DFT results

At the optB86b-vdW level, the point defect Mn_{Ag} (site 1 of 2) in tetragonal Ag2GaSnSe4 (I-4) (sublattice concentration 1/10) (remark: doubtful: it includes the strain energy of another functional's geometry) shows a substitution energy of -0.23 eV.